Calculations on Ti3Nb2C3N2 (P6_3mc) with r²SCAN yield a net magnetic moment of 0.00 μB/formula unit.
With r²SCAN+rVV10, we obtain for AgPbBiSe3 (Imm2) a net magnetic moment of 0.00 μB/formula unit.
Calculations on Zr2VMnGe2 (P-4m2) with LDA (remark: other calculations of this phase find no net moment) yield a net magnetic moment of 1.03 μB/formula unit.
With r²SCAN+D4, we obtain for PHCl8 (Cm) a net magnetic moment of 0.00 μB/formula unit.
Calculations on LiPa5Se8 (I-4) with r²SCAN yield a net magnetic moment of 9.91 μB/formula unit.
Calculations on Fe2PtCo9 (P4/mmm) with WC (remark: another spin order may be lower) yield a net magnetic moment of 18.79 μB/formula unit.
With r²SCAN, we obtain for NiPtO2 (R-3m) a net magnetic moment of 1.0 μB/formula unit.
With r²SCAN, we obtain for ReNi (P4/mmm) (remark: the magnetic order is undecided) a net magnetic moment of 0.3 μB/formula unit.
Calculations on RbNaSc2O4 (P2/m) with r²SCAN+rVV10 yield a net magnetic moment of 0.00 μB/formula unit.
Calculations on AgInSe2 (Cmmm) with r²SCAN+rVV10 yield a net magnetic moment of 0.00 μB/formula unit.
Calculations on CaRh6BeSi3 (P-6m2) with r²SCAN yield a net magnetic moment of 0.00 μB/formula unit.
With PBEsol+SOC, we obtain for Np2Rh2In (P4/mbm) (remark: other calculations of this phase find no net moment) a net magnetic moment of 5.53 μB/formula unit.
Calculations on Cr3Co (Pm-3n) with PBEsol yield a net magnetic moment of 1.40 μB/formula unit.
Calculations on VNi3N (Pm-3m) with PBEsol (remark: another spin order may be lower) yield a net magnetic moment of 2.59 μB/formula unit.
With HISS, we obtain for Sm4SbSe3 (I4/mmm) (remark: doubtful: the cells may be in different spin or electronic states, so their differences needn't come from the stated change; another spin order may be lower) a net magnetic moment of 23.00 μB/formula unit.
With r²SCAN+rVV10, we obtain for TiMoS3Te (P3m1) a net magnetic moment of 0.10 μB/formula unit.